Crystal & Symmetry & Theory & Unit-cell volume (Z = 2) [Å³] \\
\hline
iron oxychloride & Pmmn & r2SCAN+rVV10 & 96.90 \\